Calculated properties

compound & symmetry & system & functional & remark & result & observed \\
\hline
HfZrO$_{4}$ & Pc, no. 7 & Ga–La complex (Ga$_\text{Hf}$–La$_\text{Zr}$), an ordered alloy & HSE06 & some electrons of Ga_Hf–La_Zr(-4) may be the host's own; the host may rearrange around Ga_Hf–La_Zr(-4); some electrons of Ga_Hf(-3) may be the host's own; the host may rearrange around Ga_Hf(-3) & E$_{b}$ (positive if bound) for n-type limit, E$_{F}$ = E$_{c}$ -0.22 eV & - \\
Al$_{3}$InAsSb$_{3}$ & Cm, no. 8 & - & PET-OMat-S (machine-learned potential) & - & bulk modulus B 49 GPa & - \\
amorphous Si0.9Ga0.1O1.42N0.35 on 4H-SiC & - & - & r²SCAN & a learned potential made the glass & ρ (insulator) 2.592 g/cc; insulator ε$_{∞}$ 2.548 & - \\
In3AlP4 & P-43m & O on P's site & r2SCAN with HSE06 band edges & - & number of unpaired electrons per defect of charge +1 0.00; number of unpaired electrons per defect of charge 0 1; number of unpaired electrons per defect of charge -1 0.00 & - \\
amorphous HfO2 & - & Ce on Hf's site & HSE06 & this method missed its lab check; a learned potential made the glass & SD of vertical charge transition level from E$_{VBM}$ across defect sites (q: 0 → -1) 0.14 eV; SD of vertical charge transition level from E$_{VBM}$ across defect sites (q: -1 → 0) 0.09 eV & - \\
Ca$_{3}$Br$_{5}$Cl & Cmmm, no. 65 & - & r2SCAN+rVV10 shifted to the HSE06 gap & - & index of refraction along a at a wavelength of 589 nm 1.76; refractive index along the b axis at 589 nm 1.75; refractive index along the c axis at 589 nm 1.78 & - \\
Mg$_{2}$Rh & I4/mmm, no. 139 & - & r²SCAN & - & first moment of the normalized magnesium partial phonon density of states 249 cm⁻¹; first moment of the normalized rhodium partial phonon density of states 132 cm⁻¹ & - \\
AgCu$_{2}$AsTe$_{4}$ & I$\bar{4}$2m, no. 121 & - & PBEsol & - & V/N 27 Å^3/atom & - \\
Fe14GaGe & Cmmm & - & r²SCAN & - & J$_{s}$ 2.21 T; DOS spin polarization at E$_{F}$ -32 % & - \\
Zr6Sb2N & C2/m & - & r²SCAN & - & C$_{44}$ 58.0 GPa; C$_{55}$ 65.4 GPa; C$_{66}$ 80.4 GPa; C$_{15}$ 6.6 GPa; C$_{25}$ 1.4 GPa; C$_{35}$ -2.8 GPa & - \\
Ag$_{2}$Al & C2/m, no. 12 & - & HSE06 & - & calculated energy gap 0.0 eV & - \\
pyrite FeS$_{2}$ & Pa$\bar{3}$, no. 205 & on the r2SCAN structure & r2SCAN with independent particles and HSE06's gap, at long wavelengths & - & n 3.44; refractive index anisotropy (Δn) 0.000 & refractive index 3.07 \\